{"formula": "Al2O3", "sg": "P21/c", "case": "(100) surface", "xc": "DFT-r2SCAN", "surface energy [J/m2]": 1.58, "measured": "Al2O3 (phase not stated): mean surface energy = 0.905 J/m² (face)"}
{"formula": "HoPd2Ge", "sg": "Pnma", "case": "(201) surface", "xc": "DFT-r2SCAN", "surface energy [J/m2]": 1.33}
{"formula": "naldrettite (Pd2Sb)", "case": "(112) surface plane", "xc": "DFT-r2SCAN", "surface energy [J/m2]": 0.97}
{"formula": "Al3B2P4As", "sg": "Cm, monoclinic", "case": "(010) surface plane, slab thickness = 7.1 Å", "xc": "PBEsol+D3(BJ)", "remark": "doubtful: it includes the strain energy of another functional's geometry", "surface energy [J/m2]": 1.22}
{"formula": "GaAlSi2As2", "sg": "Pmn21", "case": "(162) surface", "xc": "r²SCAN+rVV10", "remark": "may be polar", "surface energy [J/m2]": 1.19}
{"formula": "Mn5SiO12", "sg": "Cmmm, orthorhombic", "case": "(110) surface plane", "xc": "r²SCAN+U", "surface energy [J/m2]": 1.48}
{"formula": "Ti2Se3", "sg": "P21/m, monoclinic", "case": "(010) surface plane, slab thickness = 8.8 Å", "xc": "DFT (LDA)", "remark": "doubtful: it includes the strain energy of another functional's geometry", "surface energy [J/m2]": 0.89}
{"formula": "BaCa7Mn15BeP16", "sg": "Cm, monoclinic", "case": "(111) surface plane", "xc": "DFT-r2SCAN", "surface energy [J/m2]": 0.66}